formula & space group & method & result \\
\hline
tetragonal YOBr & P4/nmm & PBE0 & unit cell volume 134.3 Å³; number of formula units Z 2 \\
tetragonal Sc2CoGa8 & P4/mmm & r2SCAN & unit cell volume 178.1 Å³; number of formula units Z 1 \\
GdFeO3-type BaZrS3 & - & PBEsol & unit cell volume 485.2 Å³; number of formula units Z 4 \\
w-BN & P63mc & CHGNet 0.3.0 (machine-learned potential) & unit cell volume (Z = 2) 23.86 Å³; volume per atom 5.966 Å³ \\
orthorhombic Cs2Co3Se4 & Ibam & r2SCAN & unit cell volume 999.0 Å³; number of atoms in the cell 36 \\
cubic K3TlF4 & Pm-3m & PET-MAD-S 1.6 (machine-learned potential) & unit cell volume 157.3 Å³; number of formula units Z 1 \\
rhombohedral CdHg2Zn2Te5 & R3m & Stillinger-Weber (force field) & unit cell volume (hexagonal axes) 944.0 Å³; number of atoms in the cell 30 \\
tetragonal RbSbF6 & I41 & PBE & unit cell volume (Z = 4) 1148 Å³; volume per atom 35.88 Å³ \\
rhombohedral Ce2Cu5Zn2 & R-3m & r2SCAN & unit cell volume (hexagonal axes) 889.4 Å³; number of formula units Z 6 \\
orthorhombic Ba2Au3Ga & Pmm2 & PBEsol & unit cell volume (Z = 1) 161.9 Å³ \\
RaBaPt & F-43m & r2SCAN+rVV10 & unit cell volume 459.1 Å³; number of formula units Z 4 \\
Y2NiZnC & P4/mmm & PBEsol & unit cell volume 88.05 Å³; number of formula units Z 1 \\
In4SbP3 & P-43m & GFN1-xTB (tight binding) & unit cell volume 225.8 Å³; number of atoms in the cell 8 \\
ScCdSn & P-62m & PBEsol & unit cell volume 202.0 Å³; number of formula units Z 3 \\
rhombohedral VTa3C3Si & R3m & PBEsol & unit cell volume (hexagonal axes, 24 atoms) 283.8 Å³ \\
NiAs-type MgSe & - & vdW-DF-C09 & unit cell volume 82.86 Å³; number of atoms in the cell 4; volume per atom 20.72 Å³ \\